Simulation summary

Crystal; Space group; Case; Functional; Remark; Result
NaCl-type CdS; -; S_i, in the growth limit that most favours this defect; r2SCAN with HSE06 band edges; further charges may be stable; formation energy at the VBM for charge state 0 1.36 eV
tetragonal Pt2MnZr; I4/mmm; -; DFT (r2SCAN); -; "total DOS at the Fermi energy calculated with SOC 0.29 per eV per atom; atomisation energy per atom including spin-orbit effects 5.67 eV atom⁻¹"
monoclinic Ge8SSe5Te2; Pm; Ga_Ge (site 6 of 8), site fraction 1/16; r2SCAN+rVV10; -; substitutional energy 0.16 eV
tetragonal Al2PdV; P4/mmm; -; DFT (r2SCAN); -; "ε1 at 633 nm 4.3; imaginary part of the relative permittivity at 633 nm 27"
orthorhombic Zn2NiCa2; Ibam; -; DFT (r2SCAN); -; "ħω_p (intraband, unscreened) 2.37 eV; lowest of the three principal unscreened plasma energies 1.93 eV; first (lowest) plasmon energy 10.69 eV; plasmonic quality factor −ε1/ε2 at 633 nm 0.55; total solar absorptance of an opaque surface 36 %; luminous transmittance of a 10 nm thick film 39 %"
monoclinic Ru2VNbSb2; Pm; -; DFT (r2SCAN); -; "mean net atomic charge of Nb from Bader analysis 1.25 e; mean net atomic charge of V from Bader analysis 1.12 e; mean net atomic charge of Ru from Bader analysis -1.10 e; mean net atomic charge of Sb from Bader analysis -0.09 e"
Li3Ge3P7; P21/m; -; DFT (r2SCAN); -; "distance between nearest phosphorus atoms 2.21 angstrom; minimum Ge–P interatomic distance 2.29 angstrom; minimum Li–P interatomic distance 2.46 angstrom"
cubic Pd2YCa; Fm-3m; -; DFT (r2SCAN); -; K0 79 GPa